{"compound": "livingstonite HgSb₄S₈", "method": "PBEsol", "formation energy [eV/atom]": -0.27}
{"compound": "LiCu₂Rh₃S₆", "space_group": "R3̄", "method": "SCAN", "remark": "doubtful: it includes the strain energy of another functional's geometry", "formation energy [eV/atom]": -0.58}
{"compound": "InHf₄N₄", "space_group": "I4/m", "method": "HSE06", "formation energy [eV/atom]": -1.24}
{"compound": "VNi6Sn", "space_group": "P4/mmm", "method": "PBEsol", "formation energy [eV/atom]": -0.24}
{"compound": "MnCuZnP2", "space_group": "P2/m", "method": "r2SCAN+rVV10", "formation energy [eV/atom]": -0.25}
{"compound": "KSnH", "space_group": "Ama2", "method": "PBEsol", "formation energy [eV/atom]": -0.20}
{"compound": "Y₂CuGe₃", "space_group": "Fmmm", "method": "r2SCAN", "formation energy [eV/atom]": -0.73}
{"compound": "Sm2NiCoO6", "space_group": "P21/c", "method": "r2SCAN+U", "formation energy [eV/atom]": -2.53}